DFT results

Calculations on Hf$_{2}$TaTe$_{6}$ (C2/m) with BEEF-vdW yield a conventional cell volume of 568.5 Å³ and a number of atoms in the cell of 18.
Calculations on Sc$_{2}$Ge$_{2}$Te$_{5}$ (P$\bar{3}$m1) with LDA yield a cell volume (Z = 1) of 244.1 Å³.